Task: estimate the r2SCAN result for the 193Ir Mössbauer spectrum of CuIr5S8 (space group F-43m).
Answer: average isomer shift relative to Ir metal -0.50 mm/s

Q: What does r2SCAN give for the Mössbauer hyperfine parameters of 193Ir in PdIr₅S₈ (space group F-43m)?
A: The average isomer shift relative to Ir metal is -0.47 mm/s.

Task: estimate the r2SCAN result for the Mössbauer hyperfine parameters of 193Ir in Np₂TcIr₃P₄ (space group P-4m2).
Answer: average isomer shift relative to Ir metal 0.27 mm/s